Simulation summary

| Formula | Symmetry | Case | Method | Remark | Result |
|---|---|---|---|---|---|
| AlTaO4 | C2/m | Mg on Al's site | HSE06 | - | (1+/0) thermodynamic transition level above the valence band edge 0.73 eV; (1+/0) thermodynamic transition level below the conduction band edge 5.02 eV; (0/1-) thermodynamic transition level above the valence band edge 0.74 eV; (0/1-) thermodynamic transition level below the conduction band edge 5.00 eV |
| Gd₅Lu₃O₁₂ | I2₁2₁2₁ | at 300 K | r²SCAN | - | frequency at 50% cumulative lattice thermal conductivity 46 cm^-1; frequency at 90% cumulative lattice thermal conductivity 105 cm^-1 |
| wolframite-type scandium tantalate | P2/c | - | HSE06 | - | volume 11.6 Å^3/atom |
| GaP (gallium phosphide) | - | interstitial Ru diffusion, q=+2 | r²SCAN | At the highest saddle the closed shell isn't the lowest electronic state; If the spin changes on the way, to 2 unpaired electrons, the barrier in r2SCAN in the smaller cell could be as low as 1.57 eV | migration energy E_m for 3D transport 1.69 eV |
| Rb₂OsF₆ | P3̄m1 | - | r²SCAN shifted to the HSE06 gap | - | refractive index at 589 nm (E ⊥ c) 1.58; refractive index n_c at 589 nm 1.55 |
| Ni6GeSi | P4/mmm | - | r²SCAN | - | Fermi-level density of states 0.52 per eV per atom |
| La₂CrSbO₇ | Imma | - | r²SCAN+U | - | N_v at room temperature 3.8e+19 cm^-3; spacing between the uppermost valence band and the next one of like spin 0.43 eV; energy separation between the spin-up and spin-down valence-band maxima 1.24 eV |
| Sc2SbN | P4/nmm | - | r²SCAN | - | enthalpy of formation -1.56 eV per atom |
| RbTlCaI₄ | I4mm | - | r²SCAN+rVV10 | - | average QTAIM atomic volume of Rb 32.3 Å3; average QTAIM atomic volume of Tl 38.8 Å3; average QTAIM atomic volume of Ca 13.7 Å3; average QTAIM atomic volume of I 55.5 Å3 |
| glassy 35B₂O₃-22Al₂O₃-37.4SiO₂-5.7P₂O₅ (mol%) | - | - | r²SCAN with HSE06's shift | a learned potential made the glass | calculated Tauc band gap 7.424 eV; optical constant n at 633 nm 1.483 |
| K₈P₂Po | Immm | - | r²SCAN+rVV10 | - | effective mass of holes in the a direction 2.2 m₀; hole effective mass along c 17 m₀; m_h* (∥ b) 18 m₀ |
| Ag₂MgGeTe₄ | I4̄2m | n-type carriers | r²SCAN + SOC | The undoped crystal's own electrons and holes change the coefficient by 10 μV/K or more up to 10¹⁹ per cm³ at 600 K and up to 10²⁰ at 900 K, and the second set's often at heavier doping and lower temperature too. Those values hang on the gap, and on giving electrons and holes the same relaxation time. r2SCAN usually makes a gap too narrow. HSE06 gives these bands a gap of 0.60 eV | maximum PF/τ at room temperature with a Seebeck coefficient of at least 100 μV/K in magnitude 4.9 ×10¹⁰ W/(m K² s) |